With r2SCAN, we obtain for Ni3As2 (trinickel diarsenide) (No. 12) an average volume per atom of 13.0 Å³/atom.